Simulation summary

Mg5SSeTe3 (R3m) by GGA-PBEsol → elastic Debye temperature 210.1 K
CdHg$_2$In$_3$O$_3$Sb$_3$ (Cm, No. 8) by GGA-PBEsol → elastic Debye temperature 135.3 K
MgCd3S2Se2 (Fmm2) by GGA-PBEsol → elastic Debye temperature 211.2 K
GeSi4 (I41/amd) by GGA-PBEsol → elastic Debye temperature 537.7 K
Ge$_3$Si$_2$Sn (P3m1, No. 156) by GGA-PBEsol → elastic Debye temperature 345.8 K
CsSbSn (P6$_3$mc, No. 186) by optPBE-vdW → elastic Debye temperature 149.1 K
AlHgIS (P3m1, No. 156) by DFT-LDA → elastic Debye temperature 171.1 K
Si$_3$Sn (Fmm2, No. 42) by PET-OMAD-S (machine-learned potential) → elastic Debye temperature 336.4 K
BeMg$_3$O$_4$ (P6$_3$mc, No. 186) by PET-OMAD-S (machine-learned potential) → elastic Debye temperature 672.9 K
AsKSn (R3m, No. 160) by GGA-PBEsol → elastic Debye temperature 219.5 K
GeO$_4$Si (C222$_1$, No. 20) by GGA-PBEsol → elastic Debye temperature 406.7 K